Computed values

HoPtAs (#194) / r2SCAN / electrical resistivity at 300 K: 44.9 micro-ohm cm
Sr2ScPd4Sn3 (#115) / r2SCAN / unscreened plasma energy of the conduction electrons: 3.42 eV / lowest bare plasma energy over all polarisations: 2.09 eV / lowest plasmon excitation energy: 12.01 eV / −ε_1/ε_2 at 633 nm: 0.44 / solar absorptance α_s (opaque): 41 % / luminous transmittance of a 10 nm thick film: 42 %
Nb2WMo (P4mm) / HSEsol / density of states N(E) averaged over approximately E_F ± 0.2 eV: 0.501 states/eV per atom / Fermi-surface average of v_F: 8.312 10⁵ m/s
CuSc2NpO8 (#12) / r2SCAN / minimum Cu–O interatomic distance: 1.83 Å / minimum Np–O interatomic distance: 1.85 Å / minimum Sc–O interatomic distance: 2.05 Å
C6H2N3Cl3 (#4) / r²SCAN+rVV10 shifted to the HSE06 gap / refractive index for 589 nm light polarised parallel to the a-axis: 1.64 / RI at 589 nm (along b): 1.93 / refractive index along c* at a wavelength of 589 nm: 2.28
La3Si2O8F (C2/c) / r²SCAN shifted to the HSE06 gap / long-wavelength refractive index: 1.78 / electronic part of the relative permittivity (ε_el): 3.17 / refractive index at 589 nm: 1.80 / birefringence Δn at long wavelengths: 0.030 / refractive-index anisotropy at 589 nm: 0.032 / Abbe number: 58
BaLaAsO (#26) / r²SCAN+rVV10 / average Bader volume of Ba: 31.3 Å3 / average Bader volume of La: 22.3 Å3 / average Bader volume of As: 46.2 Å3 / average Bader volume of O: 18.1 Å3
orthorhombic Pt3Ge2(001) with a tetragonal MoO2(100) overlayer / r²SCAN+rVV10 / separation work: 0.812 J/m² / shortest interatomic distance across the interface: 1.84 Å / V_CPD: 0.382 eV
Ba5Bi2O2 (C2/m) / HSE06 + spin-orbit coupling / undoped conductivity σ divided by scattering time τ at 600 K: 0.00014 ×10¹⁸ per Ω m s / undoped conductivity σ divided by scattering time τ at 900 K: 0.0095 ×10¹⁸ per Ω m s
Na2PdO3 (#12), (10-1) surface plane, O-terminated, with Na2PdO beneath / r2SCAN / outward shift δz of outer O atoms with respect to mid-slab: -0.07 Å
Ni2MnGa (#139) / r2SCAN / modulus of the manganese nuclear quadrupole coupling e²Qq/h: 1.82 MHz / highest Mn NQR frequency: 0.546 MHz / EFG V_zz (Ga): 0.83 ×10²¹ V/m² / η_Q(Ga): 0.00 / modulus of the gallium nuclear quadrupole coupling e²Qq/h: 3.42 MHz / highest Ga NQR frequency: 1.71 MHz
Ag5Zn2Al5 (#12) / r2SCAN / reflectance at 450 nm: 78 % / reflectance at 550 nm: 78 % / reflectance at 633 nm: 78 % / reflectance at 650 nm: 78 %
BaGa2AlSi (#44) / r2SCAN / B_0: 59 GPa
Ba3Ga2Sn2 (#71) / r2SCAN / average Bader volume of Ba: 32.1 Å3 / average Bader volume of Ga: 28.3 Å3 / average Bader volume of Sn: 46.3 Å3
Ag3Cu (#194), on the lattice of Pt3Cu / r2SCAN / ρ_ph(300 K) in the ab plane: 2.297 micro-ohm cm / c-axis electron-phonon resistivity at room temperature: 1.854 micro-ohm cm / electron-phonon coupling strength λ: 0.151 / 300 K electron mean free path: 41.06 nm
Zr4ZnO2 (P21/m) / LDA / density of states N(E) averaged over approximately E_F ± 0.4 eV: 0.485 states/eV per atom
CaReF6 (#148) / r2SCAN / size of the spin moment per rhenium atom with spin-orbit interaction included: 1.46 μ_B
Zn2Ga2O5 (#160), electrons / HSE06 + spin-orbit coupling / S (600 K, doping 1e+18 cm⁻³): -411 μV K⁻¹ / S (600 K, doping 1e+19 cm⁻³): -220 μV K⁻¹ / S (600 K, doping 1e+20 cm⁻³): -74 μV K⁻¹
Sc3RuSi3 (Pnma), (101) surface, ending in Si over Sc, Sc and Si / r2SCAN / work function: 3.81 eV
Y4ZnGe3 (#25) / r2SCAN / elastic shear modulus: 53.8 GPa / Young's modulus: 132 GPa / Poisson's ratio σ: 0.22 / crystal density: 5.75 g/cm³ / bulk modulus (K): 79.5 GPa / A^U: 0.47
Cs3Sb2Br3Cl6 (P-3m1) / r²SCAN+rVV10 / centre of gravity of the occupied Br 4p states with respect to the top of the valence band: -2.48 eV / Cl 3p PDOS per atom integrated over occupied states: 5.5 / centre of gravity of the occupied Cl 3p states with respect to the top of the valence band: -3.06 eV
KRu(SO4)2 (C2/m) / r2SCAN / ΔE_f: -1.50 eV/atom
YC2/InGaP2(001) Schottky junction / r²SCAN with HSE06 band edges (remark: this method failed its lab check) / barrier height Φ_Bn: 0.92 eV / barrier height Φ_Bp: 0.81 eV
Cs2ZnGeCl6 (#225) / HSE06 / theoretical E_g: 2.78 eV